First-principles data

[r2SCAN+U] KGe₂V₃O₉ (space group P6₃/mmc): hole mass (in the ab plane) = 17 m_e
[r2SCAN] Ho₂CuB₈O₁₆ (space group Pbam): hole mass (along b) = 4.6 m_e, hole mass (along a) = 13 m_e
[r2SCAN+U] Li₄MnRhO₆ (space group C2): hole mass (at 5° from [10−1]) = 2.7 m_e, hole mass (at 5° from [101]) = 3.4 m_e, hole mass (along b) = 5.4 m_e
[r2SCAN+rVV10] RbBiCuCl₆ (space group C2): hole mass (along a) = 7.3 m_e, hole mass (normal to the ab plane) = 9.5 m_e, hole mass (along b) = 14 m_e
[r2SCAN+rVV10] C₂H₃AgN₃O₄Re (space group P-1): hole mass (at 11° from b) = 3.0 m_e, hole mass (at 11° from a) = 7.6 m_e
[r2SCAN+rVV10] alpha-MoO₃·H₂O: hole mass (at 16° from [1−10]) = 2.4 m_e, hole mass (at 23° from [110]) = 4.9 m_e, hole mass (at 20° from the normal to the ab plane) = 11 m_e
[r2SCAN+rVV10] K₂TlGaI₄ (space group P2/m): hole mass (at 7° from a) = 2.0 m_e, hole mass (along b) = 3.3 m_e, hole mass (at 7° from the normal to the ab plane) = 4.7 m_e
[r2SCAN] K₂SrV₄O₁₂ (space group P4/nbm): hole mass (in the ab plane) = 23 m_e, hole mass (along c) = 5.1 m_e
[r2SCAN] LaTiO2N (space group P21): hole mass (along b) = 0.49 m_e, hole mass (at 4° from the normal to the bc plane) = 4.5 m_e, hole mass (at 4° from c) = 17 m_e
[r2SCAN+rVV10] C₈H₁₁N₅O₃ (space group P-1): hole mass (at 15° from [011]) = 4.2 m_e, hole mass (at 14° from [1−11]) = 12 m_e, hole mass (at 17° from [10−1]) = 29 m_e
[r2SCAN] rhombohedral B₄C: hole mass (in the ab plane) = 1.2 m_e, hole mass (along c) = 0.40 m_e
[r2SCAN] Sr₃CaBi₂O₉ (space group P-1): hole mass (along a) = 1.1 m_e, hole mass (at 16° from [111]) = 14 m_e
[r2SCAN+rVV10] CsRbSnCl₄ (space group I4mm): hole mass (in the ab plane) = 0.16 m_e
[r2SCAN] Ca₂CeH₈ (space group Immm): hole mass (along a) = 0.64 m_e, hole mass (along b) = 1.2 m_e, hole mass (along c) = 4.4 m_e
[r2SCAN] NaCd₂InO₄ (space group I-42m): hole mass (in the ab plane) = 2.0 m_e, hole mass (along c) = 2.3 m_e
[r2SCAN+rVV10] C₈H₁₈Cd₂Cl₄N₂O₆ (space group P2₁/c): hole mass (along c) = 0.60 m_e
[r2SCAN+rVV10] C₂₄H₃₄O₆ (space group C2): hole mass (along b) = 15 m_e
[r2SCAN+rVV10] LiCuGa₂Te₄ (space group I-4): hole mass (in the ab plane) = 0.58 m_e, hole mass (along c) = 0.54 m_e
[r2SCAN] Sr6ZnOs2O12 (space group C2/m): hole mass (along b) = 0.85 m_e, hole mass (at 2° from a) = 11 m_e
[r2SCAN] Eu₂H₃Cl (space group P-3m1): hole mass (in the ab plane) = 0.13 m_e, hole mass (along c) = 2.8 m_e
[r2SCAN+rVV10] CsNa₂CuBr₄ (space group Cmcm): hole mass (along a) = 1.7 m_e, hole mass (along c) = 18 m_e
[r2SCAN] CaTi₂TeO₈ (space group C2/m): hole mass (along b) = 1.8 m_e, hole mass (at 13° from the normal to the bc plane) = 2.0 m_e, hole mass (at 13° from c) = 2.8 m_e
[r2SCAN] AgZr(BO₃)₂ (space group C2/c): hole mass (at 2° from c) = 1.9 m_e, hole mass (at 2° from the normal to the bc plane) = 6.2 m_e, hole mass (along b) = 38 m_e
[r2SCAN+rVV10] RbMg₄AsP₂ (space group P4/mmm): hole mass (in the ab plane) = 1.3 m_e, hole mass (along c) = 0.72 m_e
[r2SCAN+U+rVV10] C3H7CoNO7 (space group P212121): hole mass (along a) = 14 m_e, hole mass (along b) = 21 m_e
[r2SCAN+U+rVV10] CrI₂Cl (space group C2/m): hole mass (at 3° from [101]) = 0.72 m_e, hole mass (along b) = 0.98 m_e, hole mass (at 4° from [10−1]) = 6.7 m_e
[r2SCAN+U] Ca₁₂Co₇FeO₂₄ (space group P2): hole mass (at 5° from [101]) = 2.0 m_e, hole mass (at 23° from [10−1]) = 6.5 m_e, hole mass (along b) = 11 m_e
[r2SCAN+rVV10] FrKPo₂ (space group P-6m2): hole mass (in the ab plane) = 4.1 m_e, hole mass (along c) = 0.75 m_e
[r2SCAN+rVV10] C16H12CuN4O4 (space group C2/c): hole mass (along c) = 1.3 m_e
[r2SCAN] VBO₄ (space group P-1): hole mass (at 7° from a) = 2.9 m_e, hole mass (at 13° from [01−1]) = 11 m_e, hole mass (at 19° from [011]) = 16 m_e
[r2SCAN+rVV10] C₂H₈N₁₀O₂ (space group P2₁/c): hole mass (at 10° from the normal to the ab plane) = 3.6 m_e, hole mass (at 10° from a) = 5.4 m_e
[r2SCAN+rVV10] SrTeS₃ (space group P2₁/m): hole mass (at 11° from [10−1]) = 0.51 m_e, hole mass (at 15° from [101]) = 0.76 m_e, hole mass (along b) = 1.4 m_e